According to HSE06+D3, AuZnAgSiTe4 (I-4, tetragonal) has a calculated lowest direct bandgap of 1.18 eV, a ρ of 6.72 g/cc and an energy relative to competing phases of 33 meV atom⁻¹.

At the DFT (PBEsol) level, a (10-10) slab of InIrHf (P-62m, hexagonal) (22.1 Å thick layer) shows an electronic DOS in a window of about ±0.2 eV centered on the Fermi energy of 0.510 states/eV per atom.

According to DFT (PBEsol), Mn7S2Te5 (R3m) has a heat of formation of 0.03 eV/atom.

At the r2SCAN meta-GGA level, Na6Pb3P4S16 (R3m) shows a highest polar longitudinal optical phonon frequency of 568 1/cm.

According to r2SCAN+rVV10, Si0.58Al0.3Zr0.12O1.023N0.551 glass (remark: a learned potential made the glass) has a mass density of 3.24 g/cc.

According to r2SCAN+rVV10, HgAgI (Pm, monoclinic) has a heat of formation of -0.13 eV/atom.

According to MACE-MPA-0 (machine-learned potential), Pt2YGe (Pnma, orthorhombic) (remark: without LO-TO splitting) has a highest phonon wavenumber at q = 0 (without LO–TO splitting) of 228 1/cm.

At the r2SCAN meta-GGA level, the Mössbauer signal from 193Ir nuclei in Ga4Ir2RhBa (R-3m, rhombohedral) shows an Ir isomer shift δ (vs. Ir metal) of -0.24 mm/s.

At the HSE06 hybrid DFT level, MgBi2O5 (Cmcm, orthorhombic) shows a calculated band gap with SOC of 0.00 eV.

At the r2SCAN meta-GGA level, InAg2Sc8 (C2/m, monoclinic) shows an elastic stiffness C46 of 4.5 GPa.

According to r2SCAN meta-GGA, Al5Fe (I4/mcm, tetragonal) has a DOS at the Fermi level of 0.32 per eV per atom.

Experimentally, Pb5Ge3O11 (P3) has a bulk modulus of 39.51 GPa (trigonal, single crystal, 298 K, Hill average of single-crystal constants, adiabatic, ultrasonic pulse). According to vdW-DF3-opt2, Pb5Ge3O11 (P3) has a bulk elastic modulus of 39 GPa.

At the r2SCAN meta-GGA level, filled skutterudite Ru4BaP12 shows a barium electric field gradient (V_zz) of 0.00 ×10²¹ V/m², a ruthenium electric field gradient (V_zz) of 7.11 ×10²¹ V/m², an EFG asymmetry parameter η at the Ru site of 0.00, a Ru quadrupolar coupling constant C_Q (absolute value) of 79.1 MHz, a Ru NQR frequency ν_NQR (highest line) of 23.7 MHz and a phosphorus electric field gradient (V_zz) of -4.97 ×10²¹ V/m².

At the r2SCAN+rVV10 level, Pm-3m LaCd(110) on P6/mmm NbAu2(11-20) shows an ideal work of separation of 3.02 J/m^2, a shortest nearest-neighbour distance across the interface of 2.83 Å and a ΔΦ (LaCd relative to NbAu2) of -1.84 eV.

According to BLYP, W4B3C3 (Amm2, orthorhombic) ((1,1) superlattice) (remark: doubtful: the cells may differ in a second way, such as a distortion that only some of them made, so their differences needn't come from the stated change) has an electronic DOS in a window of about ±0.4 eV centered on the Fermi energy of 0.372 states/eV per atom.

At the r2SCAN+rVV10 shifted to the HSE06 gap level, C7H8N2O3 (Pnma, orthorhombic) shows a calculated offset of the absorption onset above the band gap of 0.06 eV, an energy at which direct absorption first reaches 10 per micrometre of 2.42 eV, a direct contribution to the absorption coefficient at 589 nm of 0.00 per μm and a theoretical maximum power conversion efficiency of a 0.5 μm thick solar cell from direct absorption of 10.2 %.

According to GFN1-xTB (tight binding), AlGa6N7 (I-4m2, tetragonal) has a frequency of the lowest Γ-point optical mode (negative values denote imaginary frequencies) of 66.72 1/cm.

According to DFT (PBEsol), Au3Cs3P2 (R-3m, rhombohedral) (remark: doubtful) has a one-third of the trace of the high-frequency dielectric tensor of 7.462 and a mean long-wavelength refractive index of 2.732.

According to DFT (PBEsol), In3AlPNSb2 (Pm) has a heat of formation of -0.07 eV/atom.

According to r2SCAN meta-GGA, AgHfO(PO4) (C2/c) (remark: without LO-TO splitting) has a highest phonon wavenumber at q = 0 (without LO–TO splitting) of 1078 1/cm.

At the Boltzmann equation in PET-MAD, on a structure that the potential relaxed and DFT didn't level, Ba3Al6Si2O16 (C2) (temperature: 300) shows an average phonon thermal conductivity at 300 K from Boltzmann transport with an ML potential of 1.58 W/m-K, a largest principal value of the lattice thermal conductivity tensor at 300 K (machine learning interatomic potential, phonon BTE) of 2.18 W/m-K, a lowest principal lattice thermal conductivity (LTC) at 300 K from a phonon BTE calculation with a machine learning potential (MLP) of 1.21 W/m-K, a lattice thermal conductivity anisotropy ratio κ_max/κ_min at 300 K (BTE, machine-learned potential) of 1.80, a Tr(κ_L)/3 of the isotope-pure crystal at 300 K from the phonon Boltzmann equation with an ML interatomic potential of 1.58 W/m-K and a mode-averaged relative phonon linewidth ⟨Γ/ω⟩ (MLFF + BTE, 300 K) of 4.39 %.

According to r2SCAN+rVV10, Sb4Te3Se3 (Pmc21) has a heat of formation of -0.18 eV/atom.

According to r2SCAN + spin-orbit coupling, free holes in Al2BaSi2 (Cmcm, orthorhombic) (remark: The undoped crystal's own electrons and holes change the coefficient by 10 μV/K or more up to 10²¹ per cm³ at 300 K, up to 10²¹ at 600 K and up to 10²¹ at 900 K, and the second set's often at heavier doping and lower temperature too. Those values, of which some even have their sign reversed, hang on the overlap, and on giving electrons and holes the same relaxation time. r2SCAN can close a real gap) has a Seebeck coefficient (1e+20 cm⁻³ doping, 900 K) of -2 μV K⁻¹.

At the HSE06 hybrid DFT level, NiTiC (P-62m, hexagonal) shows a calculated band gap of 0.00 eV.